Task: estimate the TPSS result for HfNbF6 (space group Fm-3m) (remark: doubtful: a missing or small moment may come from starting with too little spin, or none).
Answer: near-Fermi-level density of states (DOS, window half-width ≈ 0.2 eV) 1.314 states/eV per atom

Task: estimate the r2SCAN result for Gd2Zr2O7 (space group P2_1/c).
Answer: magnetization M 0.00 μB/atom

Q: What does PET-MAD-S 1.6 (machine-learned potential) give for Hf2ZnIn (space group P4/mmm) (remark: without LO-TO splitting)?
A: The maximum zone-center phonon frequency (no LO-TO splitting) is 186 cm^-1.

Q: What does r²SCAN+rVV10 give for MgSb2F12 (space group C2)?
A: The vibrational free energy F_vib at T = 50 K is 60 meV/atom, the vibrational free energy F_vib at T = 100 K is 57 meV/atom, the vibrational free energy F_vib at T = 200 K is 46 meV/atom, the vibrational free energy F_vib at T = 298 K is 26 meV/atom, the vibrational free energy F_vib at T = 600 K is -71 meV/atom and the vibrational free energy F_vib at T = 1000 K is -256 meV/atom.

Q: What does r²SCAN + spin-orbit coupling give for electrons in the conduction band of Sr(N3)2 (space group Fddd)?
A: The (S²σ/τ)_max at T = 300 K is 4.7 ×10¹⁰ W/(m K² s), the (S²σ/τ)_max at T = 600 K is 12 ×10¹⁰ W/(m K² s) and the (S²σ/τ)_max at T = 900 K is 20 ×10¹⁰ W/(m K² s).

Q: What does r²SCAN+D4 give for MgAgCl3 (space group P-31m) (remark: doubtful: it includes the strain energy of another functional's geometry)?
A: The energy per atom referenced to the R-3 structure is 17.87 meV/atom.

Q: What does r²SCAN with hybrid band edges give for an amorphous Hf0.8Ti0.2O2/4H-SiC stack (remark: a learned potential made the glass)?
A: The VBO (barrier for holes from the semiconductor into the insulator) is 2.039 eV.

Q: What does r2SCAN give for Dy2AuAl6Si4 (space group R-3m) (remark: metallic, and in good metals electrons carry most of the heat)?
A: The B/G is 1.74, the compressional wave velocity is 5.57 km s⁻¹, the shear sound velocity is 3.17 km s⁻¹, the average acoustic velocity is 3.53 km s⁻¹, the θ_D is 390 K and the minimum lattice contribution to the thermal conductivity is 0.91 W/m-K.